ZnBe2S3 (Cmc21, #36) was studied in r2SCAN's bands fitted to HSE06's (with spin-orbit coupling), where its band gap of the bands used, in HSE06 with spin-orbit coupling equals 4.72 eV.
Within r2SCAN's bands fitted to HSE06's (with spin-orbit coupling), ZnBe4Se5 (R3m, #160) (temperature: 300, bands: hse06, carriers: holes, doping: 19) is found to have a band gap of the bands used, in HSE06 with spin-orbit coupling of 2.90 eV.